Computed values

We ran r2SCAN+rVV10 on a free-standing 2D crystal of cadmium dibromide (CdBr₂) [R-3m, no. 166] (4 monolayers) and found that its surface ionization potential (IP) is 7.56 eV. When the (111) surface of SrZrF6 [Cmme] (ending in F over F and ZrF, from the bulk band edges) is calculated with DFT-HSE06, the surface ionization potential (IP) is 10.57 eV. When the (100) surface of CdHg2Se2Te [Cmc21] (6.6 Å film) is calculated with DFT-PBEsol, the surface ionization potential (IP) is 5.53 eV. When the (001) surface of K4P2S6·4H2O [P21/c] (ending in 2 H over SO and S, from the bulk band edges) is calculated with DFT-r2SCAN, the surface ionization potential (IP) is 5.09 eV. When the (100) surface of ReOF4 [C2/c] (ending in 2 F over OF, from the bulk band edges) is calculated with DFT-HSE06, the surface ionization potential (IP) is 8.29 eV. When the (10-14) face of La₂MgGeO₆ [R-3, no. 148] (terminated by O over O and La₂MgGeO₂, from the bulk band edges) is calculated with DFT-r2SCAN, the surface ionization potential (IP) is 6.69 eV. When the (10-11) surface of Na2MgSn [P63/mmc] (ending in Na over NaMg, from the bulk band edges) is calculated with DFT-r2SCAN, the surface ionization potential (IP) is 2.81 eV. When the (0001) face of MnTi₂S₆ [P-3m1, no. 164] (terminated by S over Ti, S, S and Mn, from the bulk band edges) is calculated with DFT-HSE06, the surface ionization potential (IP) is 6.22 eV. When the (110) face of diantimony pentoxide (Sb₂O₅) [C2/c, no. 15] (terminated by O over SbO, from the bulk band edges) is calculated with DFT-r2SCAN, the surface ionization potential (IP) is 7.38 eV. When the (010) surface of Ga3BN4 [Cm] is calculated with DFT-r2SCAN, the surface ionization potential (IP) is 5.63 eV. We ran DFT-HSE06 on the (013) surface of Ba2ZnS3 [Pnma] (ending in Zn over Ba, from the bulk band edges) and found that its surface ionization potential (IP) is 4.82 eV. We ran DFT-r2SCAN on the (100) face of Y₁₆Zn₇CrS₃₂ [P-43m, no. 215] and found that its surface ionization potential (IP) is 5.23 eV.